1. C4H7N3O5S (space group Cc): r2SCAN+rVV10 CBM effective mass 15.00 mₑ
2. Rb₂AgInI₄ (space group P2/m, #10): SCAN+rVV10 CBM effective mass 0.41 mₑ
3. C₈H₁₄N₄NiO₈ (space group C2/c, #15): r2SCAN+rVV10 CBM effective mass 6.40 mₑ
4. Mg₅SeTe₄ (space group I-4, #82): DFT-PBEsol CBM effective mass 0.17 mₑ
5. MgZn₃S₃Te (space group Pmn2₁, #31): DFT-PBEsol CBM effective mass 0.17 mₑ
6. Hf₂TiO₆ (space group P4₂/mnm, #136): DFT (r2SCAN) CBM effective mass 3.50 mₑ
7. Fr₂AgSbCl₆ (space group Fm-3m, #225): r2SCAN+rVV10 CBM effective mass 0.37 mₑ
8. Zn(NO₃)₂ (space group R3, #146): r2SCAN+rVV10 CBM effective mass 1.30 mₑ
9. SrCaOsH₆ (space group F-43m, #216): DFT (LDA) CBM effective mass 0.70 mₑ
10. Cd₃HgZn₃S₇ (space group R3m, #160): DFT-PBEsol CBM effective mass 0.11 mₑ
11. Zr2BrCl5 (space group Amm2): r2SCAN+rVV10 CBM effective mass 2.70 mₑ
12. BaV2SiO8 (space group C2/m): DFT (r2SCAN) CBM effective mass 3.10 mₑ
13. Mg₄HgTe₅ (space group R3m, #160): DFT (r2SCAN) CBM effective mass 0.14 mₑ
14. C10H4ClNO2S2 (space group Pnma): r2SCAN+rVV10 CBM effective mass 2.10 mₑ
15. BaSr₃Bi₂O (space group I4mm, #107): r2SCAN+rVV10 CBM effective mass 0.24 mₑ
16. BaFe(SeO₄)₂ (space group P-1, #2): r2SCAN+U CBM effective mass 0.54 mₑ
17. Na3Ba2USe6 (space group C2/m): r2SCAN+rVV10 CBM effective mass 9.10 mₑ
18. CsSrFe₂Br₈ (space group P-1, #2): r2SCAN+U+rVV10 CBM effective mass 12.00 mₑ
19. Gd₅As₂O₁₀Br (space group C2/m, #12): DFT (r2SCAN) CBM effective mass 2.40 mₑ
20. KLaZrSnO₆ (space group I-4, #82): DFT-PBEsol CBM effective mass 0.72 mₑ
21. C10H8Cl2F2N2Pt (space group P-1): DFT (LDA) CBM effective mass 2.35 mₑ
22. NaTlSr2Br6 (space group R3): r2SCAN+rVV10 CBM effective mass 0.98 mₑ
23. PbMg(BO₃)₂ (space group R-3, #148): DFT (r2SCAN) CBM effective mass 0.95 mₑ
24. Bi₃SbS₃ (space group P2₁/m, #11), (100)-plane biaxial strain: +2%, cell clamped out of plane: DFT (LDA) CBM effective mass 0.18 mₑ
25. Li₃Sr₂C₆O₆N₆F (space group P6₃/m, #176): DFT (r2SCAN) CBM effective mass 4.80 mₑ
26. Rb₄CaCd₃F₁₂ (space group Im-3m, #229): DFT (r2SCAN) CBM effective mass 0.53 mₑ
27. Ba2AlTaO6 (space group Fm-3m): TASK CBM effective mass 0.98 mₑ
28. PrP₃O₉ (space group C222₁, #20): DFT (r2SCAN) CBM effective mass 0.69 mₑ
29. CFN (space group P4/nmm): OFR2 CBM effective mass 0.75 mₑ
30. Rb₂Y₂PaS₆ (space group C2/m, #12): r2SCAN+rVV10 CBM effective mass 1.50 mₑ
31. NaCl₃ (space group Pnma, #62): DFT (r2SCAN) CBM effective mass 3.80 mₑ
32. B₇PSb₆ (space group I-4m2, #119): hybrid DFT (HSE06) CBM effective mass 0.38 mₑ